[DFT (r2SCAN)] tetragonal Sc2Sr3Li2O5Te2 in I4/mmm: unit cell volume (28 atoms) = 500.4 Å³
[DFT (PBEsol)] CrTi2Te4 in C2/m: unit cell volume (14 atoms) = 317.0 Å³
[r2SCAN+rVV10] orthorhombic MgSeO3 (magnesium selenite) in Pnma: conventional cell volume = 224.4 Å³, number of atoms in the cell = 20
[revPBE] AgI in F-43m: conventional cell volume = 307.1 Å³, number of atoms in the cell = 8